The inner-shell 3d5/2 electrons of Ag atoms in disilver trioxide (#43) was studied in HSE06, where its binding energy from the valence band top equals 365.11 eV.

The Te 3d core level of Cd4TeSe3 (P-43m) (reference: NiTe2, in space group 164) was studied in r2SCAN, where its binding energy from the valence band top equals 571.76 eV, its binding energy shift equals -0.86 eV, its initial state part of the shift equals -1.87 eV and its screening part of the shift equals 1.01 eV.

Within HSE06, the inner-shell 2p3/2 electrons of P atoms in ZnMgSi2P4 (#82) is found to have a binding energy from the valence band top of 127.70 eV.

The inner-shell 2p electrons of S atoms in wurtzite zinc(II) sulfide (#186) (reference: 2H-TaS2, in space group 194) was studied in r2SCAN, where its binding energy from the valence band top equals 161.04 eV, its binding energy shift equals 0.23 eV, its initial state part of the shift equals -0.58 eV and its screening part of the shift equals 0.81 eV.

Within HSE06, the inner-shell 1s electrons of O atoms in copper(II) molybdate-III is found to have a binding energy from the valence band top of 526.80 eV.

Within HSE06, the inner-shell 2p3/2 electrons of P atoms in Nb2P4O15 (#4) is found to have a binding energy from the valence band top of 130.55 eV.

The inner-shell 3d5/2 electrons of Zr atoms in VZrF6 (#225) was studied in HSE06, where its binding energy from the valence band top equals 181.92 eV.

Within HSE06, the inner-shell 3d5/2 electrons of Te atoms in Hg3Rb2Te4 (#60) is found to have a binding energy from the valence band top of 568.61 eV.

The In 3d core level of wolframite InTaO4 (P2/c) (reference: indium, in space group 139) was studied in r2SCAN, where its binding energy from the valence band top equals 442.37 eV, its binding energy shift equals -1.53 eV, its initial state part of the shift equals -3.22 eV and its screening part of the shift equals 1.69 eV.

Within r2SCAN, the inner-shell 4f electrons of Bi atoms in tetragonal scheelite bismuth orthovanadate (reference: bismuth, in space group 166) is found to have a binding energy from the valence band top of 157.32 eV, a binding energy shift of 0.32 eV, an initial state part of the shift of -0.84 eV and a screening part of the shift of 1.16 eV.

The inner-shell 3d5/2 electrons of Sr atoms in Cu2SrO3 (#65) was studied in HSE06, where its binding energy from the valence band top equals 129.95 eV.

Within HSE06, the inner-shell 1s electrons of O atoms in AlSc3O6 (#148) is found to have a binding energy from the valence band top of 526.27 eV.

Within r2SCAN, the inner-shell 1s electrons of O atoms in tungstic oxide (#57) (reference: IrO2, in space group 136) is found to have a binding energy from the valence band top of 528.38 eV, a binding energy shift of -1.62 eV, an initial state part of the shift of -2.79 eV and a screening part of the shift of 1.17 eV.

The inner-shell 3d electrons of Sr atoms in Ti8SrBa7O24 (#107) (reference: strontium, in space group 225) was studied in r2SCAN, where its binding energy from the valence band top equals 131.62 eV, its binding energy shift equals -2.58 eV, its initial state part of the shift equals -4.15 eV and its screening part of the shift equals 1.57 eV.

Within r2SCAN, the In 3d core level of CuIn2AsTe2 (I-4m2) (reference: indium, in space group 139) is found to have a binding energy from the valence band top of 444.59 eV, a binding energy shift of 0.69 eV, an initial state part of the shift of 0.21 eV and a screening part of the shift of 0.48 eV.

Within HSE06, the In 3d5/2 core level of Zn2InPN4 (Pmn21) is found to have a binding energy from the valence band top of 440.62 eV.